## GaBPSb (P3m1), -4.5% uniaxial strain along [0001], other dimensions held
PBEsol results
remark: doubtful
uniaxial stress (+ tensile, − compressive): -12.20 GPa

## AuLi<sub>3</sub> (Fm-3m, cubic), under uniaxial strain of +3% in the [001] direction
PBEsol results
uniaxial stress (+ tensile, − compressive): 0.134 GPa

## GaAlO<sub>3</sub> (R3c, rhombohedral), under uniaxial strain of +0.5% in the [0001] direction
PBEsol results
remark: doubtful
uniaxial stress (+ tensile, − compressive): 1.827 GPa

## CdPb<sub>3</sub>SeTe<sub>3</sub> (Pmmm, orthorhombic), under uniaxial strain of -3.6% in the [010] direction
PBE results
uniaxial stress (+ tensile, − compressive): -4.676 GPa